DFT results

| formula | theory | max. phonon frequency [cm⁻¹] | mean vibrational frequency [cm⁻¹] | first-moment Debye temperature [K] | width of the widest forbidden frequency range between phonon bands [cm⁻¹] | zero-point energy correction [meV per atom] | constant-volume specific heat (Cv, 298 K) [J/g·K] |
|---|---|---|---|---|---|---|---|
| corundum-type Mg$_4$O$_9$Ta$_2$ | DFT (r2SCAN) | 818 | 391 | 750 | 32 | 72.7 | 0.457 |